At the PET-OMat-S (machine-learned potential) level, trigonal Cd5ZnSe5Te (No. 143) shows a volume of the unit cell of 356.9 Å³ and a number of formula units Z of 1.
At the r2SCAN+rVV10 level, tetragonal lead diselenide (PbSe2) (No. 140) shows a unit cell volume (Z = 4) of 321.0 Å³ and a volume per atom of 26.75 Å³.
At the r2SCAN+SOC level, monoclinic SrCd2Sn2 (No. 11) shows a unit cell volume (10 atoms) of 282.1 Å³.
At the r2SCAN level, triclinic LuU2O6 (No. 2) shows a unit cell volume (18 atoms) of 230.0 Å³ and a volume per atom of 12.78 Å³.